- Zr2Pd2Cu2InAl (P-4m2): DFT (r2SCAN) unit cell volume 131.7 Å³, number of formula units Z 1
- InIr₃NpY (P3̄m1): DFT (r2SCAN) unit cell volume (12 atoms) 229.6 Å³
- dolomite-type B₂BaO₆Ti: DFT (r2SCAN) unit cell volume (hexagonal axes) 361.2 Å³, number of atoms in the cell 30, volume per atom 12.04 Å³
- BaSr2LaIn4 (I4/mmm): DFT (r2SCAN) unit cell volume 1093 Å³, number of atoms in the cell 32
- O₃SrTi (I4/m): DFT (r2SCAN) unit cell volume 565.2 Å³, number of atoms in the cell 40
- CoInZnZr (F4̄3m): r2SCAN+rVV10 unit cell volume (Z = 4) 255.3 Å³, volume per atom 15.95 Å³
- ClTe (C2/m): r2SCAN+D4 unit cell volume (Z = 8) 479.8 Å³, volume per atom 29.99 Å³
- CrO₆OsPa (P3̄1c): r2SCAN+U unit cell volume 208.3 Å³, number of atoms in the cell 18, volume per atom 11.57 Å³
- CuInSn (R3̄m): DFT-PBEsol unit cell volume (hexagonal axes) 378.7 Å³, number of atoms in the cell 18
- β-ClCu: DFT-PBE unit cell volume (4 atoms) 80.55 Å³
- wurtzite InN (P63mc): DFT-PBE unit cell volume (4 atoms) 63.94 Å³
- C₁₄H₈AuFeN₇ (C2/m): r2SCAN+rVV10 unit cell volume (124 atoms) 1395 Å³
- BaCoCuF₆ (C2): PET-OMat-S (machine-learned potential) unit cell volume 291.0 Å³, number of formula units Z 2
- C₁₆H₂₀FNO₂ (P1): r2SCAN+rVV10 unit cell volume (80 atoms) 670.4 Å³
- B2 AlSc (Pm3̄m): DFT-PBE unit cell volume (Z = 1) 38.63 Å³
- B1 SeSr: DFT-PBEsol unit cell volume 238.1 Å³, number of atoms in the cell 8